Calculated properties

* Sb4Se3Te3, silicon-on-antimony substitution (Si_Sb) (site 2 of 4) in a sheet, 1-in-8 replacement: LDA (remark: doubtful: the moment doesn't fit the electron count, so bands are partly filled on this k-mesh) total spin moment per cell 0.713 μB, maximum local spin moment 0.164 μB
* Nb2VW3 (P4/mmm): MACE-MPA-0 (machine-learned potential) formation energy from the elements -0.04 eV atom⁻¹